First-principles data

compound & space group & functional & conventional cell volume [Å³] & number of atoms in the cell \\
\hline
NaCN2H & Pbcm & PBE0 & 240.0 & 20 \\